{"formula": "CrGeTe6", "sg": "C2/m, #12", "xc": "r2SCAN+rVV10", "magnetic moment [μB/atom]": 0.3}